Calculated properties

Task: estimate the PBE+D3(BJ) result for Ge1 S2 Se2 Si1 (space group P2₁/m, no. 11).
Answer: heat of formation -0.37 eV per atom

Q: What does r2SCAN+rVV10 give for Br1 Cl4 K1 (space group I4/mcm, no. 140)?
A: The heat of formation is -0.85 eV per atom.

Q: What does r2SCAN+U give for Ni1 O2 Sr1 (space group Cmcm, no. 63)?
A: The heat of formation is -2.01 eV per atom.

Q: What does PBEsol give for SrCo2GeSi (space group I4mm)?
A: The heat of formation is -0.53 eV per atom.

Task: estimate the r2SCAN result for F2 O4 S1 Sr2 (space group C2, no. 5).
Answer: heat of formation -2.96 eV per atom

Q: What does r2SCAN give for Cs1 Cu1 Np1 S1 Se2 (space group Cmcm, no. 63)?
A: The heat of formation is -1.47 eV per atom.

Q: What does r2SCAN+rVV10 give for K2S3O10 (space group C2)?
A: The heat of formation is -1.64 eV per atom.

Task: estimate the r2SCAN result for Al1 Pt2 Zn1 (space group Fm3̄m, no. 225).
Answer: heat of formation -0.81 eV per atom

Q: What does r2SCAN give for Ag1 F8 Sn1 (space group Cc, no. 9)?
A: The heat of formation is -1.74 eV per atom.

Q: What does r2SCAN give for Ag1 Bi1 Cr4 O14 (space group I4, no. 79)?
A: The heat of formation is -1.60 eV per atom.

Experimentally, AlN (P63mc) has a formation enthalpy of -318 kJ/mol (hexagonal, 298 K).
Q: What does r2SCAN give for wurtzite AlN (space group P63mc)?
A: The heat of formation is -1.69 eV per atom.

Q: What does LDA give for C2 Si1 Ta1 (space group P4̄m2, no. 115) (remark: doubtful: it includes the strain energy of another functional's geometry)?
A: The heat of formation is 0.20 eV per atom.